Simulation summary

Crystal, Symmetry, Case, Functional, Remark, Result
As1 Pb3 Zr5, P63/mcm, -, DFT-r2SCAN, -, volume per atom 22.2 Å³/atom
Ge2 Li1 O6 V1, P21/c, -, r²SCAN + spin-orbit coupling, -, orbital magnetic moment of vanadium with spins along the b axis -0.039 Bohr magnetons
Ag6 F8 Sr1, R-3, -, PET-MAD-S 1.6 (machine-learned potential), without LO-TO splitting, highest optical phonon frequency at Γ 376 cm^-1
La1 O3 Y1, Ibca, at 600 K, DFT-r2SCAN, -, "phonon thermal conductivity along the a axis 2.9 W/(m K); κ_L,b 3.0 W/(m K); lattice thermal conductivity along [001] 3.2 W/(m K)"
Co1 O5 Ru1 Sr1, C2/c, -, r²SCAN+U, -, effective density of states for holes at T = 300 K 2.7e+20 cm^-3; energy separation to the next valence band of the same spin 0.30 eV; separation of the valence-band edges of the two spin channels 0.73 eV
YCr4C4, I4/m, "(001) surface, ending in YCr4C4 over YCr4C4", DFT-r2SCAN, -, azimuthally averaged tensile surface stress 0.4 N/m
C5H11Cl2NO2PtS, P1, -, r²SCAN+rVV10, -, "calculated direct gap E_g,dir with spin-orbit coupling included 3.12 eV"
NaHoSe2, R-3m, -, r²SCAN+rVV10, without LO-TO splitting, highest optical phonon frequency at Γ 193 cm^-1
Ag2 Ga1 In1 Te4, I-4, -, r²SCAN+rVV10, -, density ρ 5.94 g/cm^3; decomposition energy (negative if stable) 1 meV/atom; cohesive energy per atom 3.05 eV per atom
Cu5 Ti1, Cmmm, -, DFT-r2SCAN, -, interband ε_2 at 3 eV 29; interband ε_2 at 5 eV 4.7
Al3 Hf2 N3 Sc4, C2/c, -, DFT-r2SCAN, -, Bader volume averaged over Sc sites 10.7 Å3; Bader volume averaged over Hf sites 15.0 Å3; Bader volume averaged over Al sites 26.3 Å3; Bader volume averaged over N sites 13.4 Å3
Co1 Cu1 O3, R-3, at 300 K, r²SCAN+U, -, median mean free path Λ of thermal energy carriers 120 nm; median v_g of heat-carrying phonons 4.1 km/s; median heat-carrier lifetime 25 ps
"melt-quenched amorphous silicon aluminum sodium oxide (Al/(Si+Al+Na) = 0.34, Na/(Si+Al+Na) = 0.06)", -, -, r²SCAN+rVV10, a learned potential made the glass, density ρ 2.403 g/cm^3; Young's modulus 76.133 GPa; average cation CN 4.195; average nearest-neighbor bond length 1.750 Å; formation energy per atom (E_form) -3.002 eV per atom
Ca1 Ge2 Rh2 Sr1, P4mm, -, DFT-r2SCAN, -, σ_abs/V for a small spherical nanoparticle in water at λ = 400–700 nm 21 μm²/μm³; σ_abs/V for a small spherical nanoparticle in water at λ = 700–1350 nm 7.1 μm²/μm³
C12H18Cu4I4N4, P-1, -, r²SCAN + spin-orbit coupling, -, spin-orbit-induced spin splitting in the valence band 0.00 meV; valence-band spin-splitting coefficient α 0.00 eV Å; CB spin splitting 0.00 meV; conduction-band spin-splitting coefficient α 0.00 eV Å
Cu4 In1 Sn3 Sr2, P-4m2, -, DFT-r2SCAN, -, DOS at the Fermi level 0.40 per eV per atom